[DFT (r2SCAN)] Ti5AuSn3 (Ima2): Ti 3d PDOS per atom integrated over occupied states = 3.0, E_F-referenced center of mass of the occupied Ti 3d partial DOS = -1.42 eV, Au 5d PDOS per atom integrated over occupied states = 9.6, E_F-referenced center of mass of the occupied Au 5d partial DOS = -5.35 eV, Sn 5s PDOS per atom integrated over occupied states = 1.4, E_F-referenced center of mass of the occupied Sn 5s partial DOS = -7.94 eV
[DFT (r2SCAN)] Pt9Sn2Ge (P4/mmm): Pt 5d PDOS per atom integrated over occupied states = 9.0, E_F-referenced center of mass of the occupied Pt 5d partial DOS = -3.61 eV, Sn 5s PDOS per atom integrated over occupied states = 1.4, E_F-referenced center of mass of the occupied Sn 5s partial DOS = -8.45 eV, Sn 5p PDOS per atom integrated over occupied states = 2.5, E_F-referenced center of mass of the occupied Sn 5p partial DOS = -5.63 eV
[DFT (r2SCAN)] La3AuAl3Sn2 (P-62m): La 5d PDOS per atom integrated over occupied states = 2.3, E_F-referenced center of mass of the occupied La 5d partial DOS = -2.27 eV, La 4f PDOS per atom integrated over occupied states = 0.2, E_F-referenced center of mass of the occupied La 4f partial DOS = -1.71 eV, Au 5d PDOS per atom integrated over occupied states = 9.5, E_F-referenced center of mass of the occupied Au 5d partial DOS = -5.55 eV
[DFT (r2SCAN)] RbTlBe2F6 (Imma): Rb 4p PDOS per atom integrated over occupied states = 5.9, mean energy of the filled rubidium 4p states measured from the valence band edge = -7.93 eV, Tl 6s PDOS per atom integrated over occupied states = 1.8, mean energy of the filled thallium 6s states measured from the valence band edge = -1.67 eV, Tl 6p PDOS per atom integrated over occupied states = 0.4, mean energy of the filled thallium 6p states measured from the valence band edge = -3.05 eV
[r²SCAN+rVV10] TlBaVSe4 (P21/m): Tl 6s PDOS per atom integrated over occupied states = 1.9, mean energy of the filled thallium 6s states measured from the valence band edge = -4.22 eV, Tl 6p PDOS per atom integrated over occupied states = 0.9, Ba 5p PDOS per atom integrated over occupied states = 6.0, mean energy of the filled barium 5p states measured from the valence band edge = -12.52 eV, V 3d PDOS per atom integrated over occupied states = 3.8
[DFT (r2SCAN)] Cu6AlSn (P-6m2): Cu 3d PDOS per atom integrated over occupied states = 9.8, E_F-referenced center of mass of the occupied Cu 3d partial DOS = -3.42 eV, Al 3p PDOS per atom integrated over occupied states = 2.8, E_F-referenced center of mass of the occupied Al 3p partial DOS = -3.73 eV, Sn 5s PDOS per atom integrated over occupied states = 1.5, E_F-referenced center of mass of the occupied Sn 5s partial DOS = -8.34 eV
[DFT (r2SCAN)] Mo3FeB3 (Cmcm): Mo 4d PDOS per atom integrated over occupied states = 5.1, E_F-referenced center of mass of the occupied Mo 4d partial DOS = -3.62 eV, Fe 3d PDOS per atom integrated over occupied states = 6.7, E_F-referenced center of mass of the occupied Fe 3d partial DOS = -2.84 eV, B 2p PDOS per atom integrated over occupied states = 2.5, E_F-referenced center of mass of the occupied B 2p partial DOS = -4.99 eV
[r²SCAN+rVV10] K2CeCl8 (C2/m): K 3p PDOS per atom integrated over occupied states = 6.0, mean energy of the filled potassium 3p states measured from the valence band edge = -11.41 eV, Ce 5d PDOS per atom integrated over occupied states = 2.0, Ce 4f PDOS per atom integrated over occupied states = 1.0, mean energy of the filled cerium 4f states measured from the valence band edge = -0.96 eV, Cl 3p PDOS per atom integrated over occupied states = 5.3